Simulation summary

Nb2Zn in P4/nmm; HSEsol; unit cell volume (Z = 2): 99.77 Å³